Compound & Symmetry & Case & Theory & Remark & Result \\
\hline
Cs$_2$PuBr$_5$Cl & No. 107 & - & r2SCAN+rVV10 & - & in-plane (ab) electron effective mass 25 m0; electron effective mass along the c axis 14 m0 \\
Np2O2Cl5 & C2/m & - & r2SCAN+U & - & net magnetization 0.24 T; spin polarisation P(E$_F$) 100 % \\
LaNi$_3$Pt$_2$ & No. 191 & - & r2SCAN & - & E$_{form}$ -0.51 eV atom⁻¹ \\
Li$_2$Tl$_3$InBr$_6$ & No. 12 & - & HSE06 & - & calculated VBM–CBM gap 2.29 eV \\
HgGeTe & No. 156 & - & r2SCAN+rVV10 & - & transport spin polarization (negative if minority spins dominate) 0.00 %; Fermi velocity (RMS average) 7.87 10⁵ m/s; minimum plasma energy ħω_p over all directions 3.39 eV; product of bulk resistivity and electron mean free path 31.9 10⁻¹⁶ Ω m²; ρ$_{0λ}$ along the optimal transport axis 28.6 10⁻¹⁶ Ω m²; resistivity–mean free path product along the least favorable axis 33.8 10⁻¹⁶ Ω m² \\
defect chalcopyrite zinc gallium telluride & - & zinc-on-gallium antisite defect (Zn$_{\mathrm{Ga}}$), Wyckoff position 2c at (0, 0.5, 0.25) & HSE06 & - & E(0/−1) - E$_{VBM}$ 0.05 eV; E$_{CBM}$ - E(0/−1) 1.76 eV \\
La$_2$Mg$_4$RuPd & No. 38 & - & r2SCAN & - & V/N 23.6 A^3/atom \\
Nb$_5$Ge & No. 65 & - & r2SCAN & - & real part of the dielectric constant at a wavelength of 633 nm -6.1; ε$_2$ at 633 nm 27 \\
WCr(001) slab & No. 74 & film 12.8 angstroms in thickness & HSE06 & - & calculated VBM–CBM gap 0.00 eV \\
AgIn(BF$_4$)$_2$ & No. 147 & - & HSE06 & - & electronic contribution to the dielectric constant 2.17; refr. index 1.47; linear birefringence 0.007; sub-gap reflectivity R 0.036; electronic polarizability 12.0 Å³ per formula unit \\
germanium & - & substitutional hydrogen atom (H$_{\mathrm{Ge}}$) & r2SCAN with HSE06 band edges & further charges may be stable & E(−2/−3) - E$_{VBM}$ 0.58 eV; E$_{CBM}$ - E(−2/−3) 0.18 eV \\
ordered ZrTaPt$_2$Si$_{0.5}$Ge$_{1.5}$ & No. 1 & (2+2) SL & BEEF-vdW & doubtful: it includes the strain energy of another functional's geometry & E$_{form}$ -0.70 eV atom⁻¹ \\
Lu3Mn3Ga2Si & P-62m & - & r2SCAN & metallic, and in good metals electrons carry most of the heat & bulk/shear modulus ratio 1.32; longitudinal acoustic velocity 4.43 km s⁻¹; shear-wave speed c$_s$ 2.72 km s⁻¹; mean acoustic wave velocity 3.00 km s⁻¹; θ$_{Debye}$ 336 K; minimum phonon thermal conductivity 0.78 W/(m K) \\
Nb2FeB2 & P4/mbm & (310) surface & r2SCAN & - & work function Φ 4.26 eV \\
CdAsI & P21/m & - & rVV10 & - & E$_{form}$ -0.43 eV atom⁻¹ \\
HfInBiSe & No. 1 & - & r2SCAN+rVV10 & - & D$_{calc}$ 9.55 g/cm³; energy relative to competing phases 53 meV atom⁻¹; cohesive energy of the solid 4.30 eV atom⁻¹; density of states at the Fermi energy 0.20 per eV per atom \\
Ca$_2$HfS$_4$ & No. 65 & temp. 300 K & r2SCAN & - & a-axis lattice thermal conductivity of a single 100 nm grain 3.0 W/(m K); lattice contribution to the thermal conductivity along b within one grain of size 100 nm 2.6 W/(m K); intragrain lattice thermal conductivity along c for a grain size of 100 nm 6.2 W/(m K) \\
chalcopyrite silver aluminum telluride & - & under biaxial strain of +3% in the (100) plane, other dimensions fixed & PET-MAD-S 1.6+D3(BJ) (machine-learned potential) & - & ΔE vs. the undeformed cell 16.02 meV atom⁻¹; average in-plane stress (σ$_{xx}$ + σ$_{yy}$)/2 (tensile > 0) 2.691 GPa \\
LiHCl2 & Cm & - & HSE06 & - & calculated VBM–CBM gap 7.20 eV \\
In4P2AsSb & P3m1 & at 1 GPa & PBEsol & without LO-TO splitting & ω$_{max}$(Γ) 317 1/cm \\
Sc$_3$Mg$_2$Cu & No. 123 & - & r2SCAN & - & shortest Sc–Cu bond length 2.78 angstrom; shortest Sc–Mg bond length 3.20 angstrom \\
HgZn$_2$Te$_3$ & No. 9 & zinc vacancy (V$_{\mathrm{Zn}}$), crystallographic site 4a located at 0.0, 0.25, 0.5 & r2SCAN+rVV10 with HSE06 band edges & - & E(0/−1) - E$_{VBM}$ 0.03 eV; E$_{CBM}$ - E(0/−1) 1.41 eV; E(−1/−2) - E$_{VBM}$ 0.11 eV; E$_{CBM}$ - E(−1/−2) 1.33 eV \\
lithium lead iodide & No. 11 & - & r2SCAN+rVV10 & - & Pb 6s PDOS per atom integrated over occupied states 2.0; centre of gravity of the occupied Pb 6s states with respect to the top of the valence band -6.80 eV; Pb 6p PDOS per atom integrated over occupied states 1.6; I 5p PDOS per atom integrated over occupied states 5.4; centre of gravity of the occupied I 5p states with respect to the top of the valence band -1.45 eV \\
C$_{15}$H$_{10}$F$_6$S$_2$ & No. 2 & - & r2SCAN+rVV10 & - & energy above the convex hull 256 meV atom⁻¹; cohesive energy of the solid 4.95 eV atom⁻¹; D$_{calc}$ 1.71 g/cm³ \\
CuCdGaS$_3$ & No. 8 & temp. 300 K & r2SCAN & - & a-axis lattice thermal conductivity of a single 100 nm grain 2.4 W/(m K); lattice contribution to the thermal conductivity along b within one grain of size 100 nm 3.9 W/(m K); intragrain lattice thermal conductivity along c for a grain size of 100 nm 2.3 W/(m K) \\
ordered Ba$_{1.75}$Sr$_{1.25}$WN$_4$ & No. 4 & - & r2SCAN & - & average volume of barium atoms by Bader partitioning 26.7 Å3; average volume of strontium atoms by Bader partitioning 18.4 Å3; average volume of tungsten atoms by Bader partitioning 12.4 Å3; average volume of nitrogen atoms by Bader partitioning 19.7 Å3 \\
Li(NH$_3$)I & No. 36 & - & r2SCAN+rVV10 & - & N 2p PDOS per atom integrated over occupied states 4.4; centre of gravity of the occupied N 2p states with respect to the top of the valence band -4.50 eV; H 1s PDOS per atom integrated over occupied states 0.5; centre of gravity of the occupied H 1s states with respect to the top of the valence band -6.07 eV; I 5p PDOS per atom integrated over occupied states 5.7; centre of gravity of the occupied I 5p states with respect to the top of the valence band -0.65 eV \\
Mn3Ni3AsP2 & P-62m & - & r2SCAN & - & V/N 12.6 A^3/atom \\
BaBi$_2$O$_4$ & No. 166 & free holes & r2SCAN + SOC & - & Seebeck coefficient S at room temperature and doping concentration 1e+18 cm⁻³ 670 μV/K; Seebeck coefficient S at room temperature and doping concentration 1e+19 cm⁻³ 472 μV/K; Seebeck coefficient S at room temperature and doping concentration 1e+20 cm⁻³ 275 μV/K; Seebeck coefficient S at room temperature and doping concentration 1e+21 cm⁻³ 93 μV/K \\
AgGe$_2$As$_3$ & No. 9 & temp. 300 K & r2SCAN & - & heat-carrier mean free path (median) 120 nm; thermal-conductivity-weighted median phonon group velocity 2.1 km s⁻¹; median phonon lifetime (heat-carrying modes) 48 ps \\
BaScPt$_2$Ga$_2$ & No. 164 & - & r2SCAN & - & C$_{abs}$/V of a small sphere in water (400–700 nm) 21 μm²/μm³; C$_{abs}$/V of a small sphere in water (700–1350 nm) 5.2 μm²/μm³ \\
WCr$_4$Pt & No. 216 & - & r2SCAN & The state that began with all its spins parallel has lost its moments, and lies 2.4 meV per spin above this order in r2SCAN, which is far less than parallel spins do in the model. So its spins don't follow the model, and none of these values can be relied on & Néel temperature T$_N$ 92 K; Weiss temperature -299 K; magnon band width 263 meV \\